crystal; space group; case; functional; result
Ca4IrSn8; Pmm2; -; DFT (r2SCAN); "electrons per atom (filled shells, Ir 5d) 8.3; band centre from the Fermi level (filled shells, Ir 5d) -2.92 eV; electrons per atom (filled shells, Sn 5s) 1.6; band centre from the Fermi level (filled shells, Sn 5s) -7.15 eV; electrons per atom (filled shells, Sn 5p) 2.9; band centre from the Fermi level (filled shells, Sn 5p) -2.53 eV"
Ca2Pt2Si; Fdd2; -; DFT (r2SCAN); "shear modulus 38.8 GPa; Young's modulus 101 GPa; Poisson ratio 0.30; density 7.91 g/cm³; hydrostatic bulk modulus 83.5 GPa; universal anisotropy index 0.28"
CuGaTeS; Cc; -; DFT (r2SCAN); "electron mass (along c) 0.12 m_e; electron mass (along b) 0.14 m_e; electron mass (normal to the bc plane) 0.15 m_e"
CaBi; C2/m; -; r2SCAN+rVV10; "interband ε2 (0.5 eV) 7.1; interband ε2 (0.75 eV) 6.2; interband ε2 (1 eV) 6.1; interband ε2 (1.25 eV) 9.5; interband ε2 (1.5 eV) 8.5; interband ε2 (2 eV) 16"
NiPd2Ge4; R-3m; -; DFT (r2SCAN); "colour CIELAB (L*) 80; colour CIELAB (a*) 1; colour CIELAB (b*) -1; colour CIELAB (C*) 1"
AgInO(AsO4); P21/m; -; r2SCAN+rVV10; "density 6.29 g/cm³; energy above competing phases 74 meV/atom; cohesive energy 4.12 eV/atom"
AgUVO6; P21/c; -; DFT (r2SCAN); "bulk over shear modulus 2.05; longitudinal sound speed 3.39 km/s; transverse sound speed 1.84 km/s; mean sound speed 2.06 km/s; Debye temperature 251 K; minimum lattice thermal conductivity 0.66 W/(m K)"
Sc2Zn3Ga; Pmm2; -; DFT (r2SCAN); "log moment slope with log volume -0.68; hydrostatic bulk modulus 86.4 GPa"
CaIrPtGe2; I-4m2; -; DFT (r2SCAN); theoretical band gap 0.0 eV
ScInTe3; Cmc21; H_i, in the growth environment that most promotes this defect; r2SCAN+rVV10 with HSE06 band edges; formation energy with Fermi level in mid gap 1.48 eV
SrCaInN; Cmcm; Pb_Ca, 1 of 8 replaced; DFT-PBEsol; substitution energy 1.6 eV
CsRbZn2Sb2; P-3m1; 121Sb Mössbauer spectrum; r2SCAN+rVV10; "isomer shift against InSb (Sb) 1.23 mm/s; quadrupole coupling (Sb) 5.31 mm/s; field gradient Vzz (Sb) -12.1 ×10²¹ V/m²; field gradient's asymmetry (Sb) 0.00"